DFT results

r²SCAN+rVV10 predicts that Cu3Ge(001) [Pmmn] grown on Ge(100) [Fd-3m] has a shortest film–substrate distance of 2.41 Å and a potential step due to the interface dipole of 0.00 eV.
hybrid DFT (HSE06) gives neutral F at an interstitial site (F_i) in rhombohedral BaCoO8Se2 (space group No. 148) (36-atom supercell, referenced to the pure elements) (remark: doubtful: it includes the strain energy of another functional's geometry) an E_f of 0.8 eV.
DFT (r2SCAN) gives a random solid solution of Cu2Zn0.25Co0.75GeS4 (space group No. 121) a mixing enthalpy ΔH_mix of 0.1 meV per atom, a regular solution parameter Ω of 0.002 eV per shared site, a total spin moment per atom of 0.00 μ_B/atom, a calculated density of 4.43 g cm⁻³ and a volume in excess of the Vegard's law prediction of -0.2 %.
DFT (PBEsol) predicts that tetragonal AlIr2Ta2 (space group No. 127) has a volume per atom of 17 Å^3/atom.
DFT (r2SCAN) predicts that tetragonal Au2BaO4 (space group No. 88) (+2.4% axial strain in the [001] direction) has a lowest zone-center optical phonon frequency (negative if imaginary) of 86.44 cm⁻¹, an average electronic part of the relative permittivity of 5.976 and an isotropically averaged refractive index n(λ → ∞) of 2.445.
r²SCAN+rVV10 predicts that orthorhombic InTe3YZn (space group No. 63) has a Bader partial charge averaged over Y sites of 1.84 e, a Bader partial charge averaged over Zn sites of 0.48 e, a Bader partial charge averaged over In sites of 0.60 e and a Bader partial charge averaged over Te sites of -0.97 e.
DFT (r2SCAN) gives orthorhombic Ga2InLa8 (space group No. 71) an EFG tensor eigenvalue V_zz for In of -6.74 ×10²¹ V/m², a η_Q(In) of 0.22, a magnitude of the In quadrupole coupling constant of 126 MHz, a highest In NQR frequency of 20.9 MHz, an EFG tensor eigenvalue V_zz for Ga of 3.63 ×10²¹ V/m² and a η_Q(Ga) of 0.39.
hybrid DFT (HSE06) gives H at an interstitial site (H_i) in monoclinic neodymium(III) iodate (space group No. 14) (remark: 4f levels left out) a (+1/-1) transition level above the valence band of 3.22 eV and a (+1/-1) transition level below the conduction band of 1.68 eV.